| Crystal | Space group | Case | Functional | Result |
|---|---|---|---|---|
| C10H18N2O7 | Pc | - | hybrid DFT (HSE06) | computed band gap 6.7 eV |
| In2Ga2AlAs5 | I-4m2 | on the lattice of In2Ga2AlSb5 | PET-OMAD-S (machine-learned potential) | lowest optical phonon at the zone centre (negative if imaginary) 43.74 cm⁻¹ |